triclinic AgGaGeS₄ [P1] / phonons at Γ and the response to a field (r²SCAN) / static dielectric constant εs (AMSET input): 9.1 / effective polar-mode energy Epo: 18 meV